ordered ZnGe0.5Si0.5P2 (I-4); r2SCAN, quasi-harmonic to first order, at constant pressure, with the electrons' part, if any; CP (r²SCAN, T = 300 K): 86.0 J/(mol K)
pseudobrookite magnesium dititanate (MgTi2O5); r2SCAN, quasi-harmonic to first order, at constant pressure, with the electrons' part, if any; CP (r²SCAN, T = 300 K): 148.0 J/(mol K); vs observed: heat capacity = 146.65 J/(mol K) (298 K)
Zr10In3Sn3 (P-62m); r2SCAN+rVV10, quasi-harmonic to first order, at constant pressure, with the electrons' part, if any; CP (r²SCAN, T = 300 K): 392 J/(mol K)
Cu13Al3 (Amm2); r2SCAN, quasi-harmonic to first order, at constant pressure, with the electrons' part, if any; CP (r²SCAN, T = 300 K): 386 J/(mol K)
CrB-type niobium monoboride (NbB); r2SCAN, quasi-harmonic to first order, at constant pressure, with the electrons' part, if any; CP (r²SCAN, T = 300 K): 37.2 J/(mol K)
Zn3Cr3O8 (R-3m); r2SCAN, quasi-harmonic to first order, at constant pressure, with the electrons' part, if any; CP (r²SCAN, T = 300 K): 272 J/(mol K)
B2 MnNi (Pm-3m); r2SCAN, quasi-harmonic to first order, at constant pressure, with the electrons' part, if any; CP (r²SCAN, T = 300 K): 47.0 J/(mol K)
TaPd2 (Immm); r2SCAN, quasi-harmonic to first order, at constant pressure, with the electrons' part, if any; CP (r²SCAN, T = 300 K): 74.7 J/(mol K)
orthorhombic praseodymium scandate (PrScO3); r2SCAN, quasi-harmonic to first order, at constant pressure, with the electrons' part, if any; CP (r²SCAN, T = 300 K): 101.5 J/(mol K)
PbGa2O4 (Ama2); r2SCAN, quasi-harmonic to first order, at constant pressure, with the electrons' part, if any; CP (r²SCAN, T = 300 K): 136.5 J/(mol K)
TiNb2C2 (C2/c); r2SCAN, quasi-harmonic to first order, at constant pressure, with the electrons' part, if any; CP (r²SCAN, T = 300 K): 96.5 J/(mol K)
ZrTiN (Pmmn); r2SCAN, quasi-harmonic to first order, at constant pressure, with the electrons' part, if any; CP (r²SCAN, T = 300 K): 62.4 J/(mol K)